crystal & space group & theory & result \\
\hline
ordered Ba0.5Ca0.5O & P-6m2 & MACE-MPA-0 (machine-learned potential) & unit cell volume (4 atoms) 71.29 Å³ \\
S5 Sn4 & I4/m & DFT-r2SCAN & cell volume V (18 atoms) 440.1 Å³ \\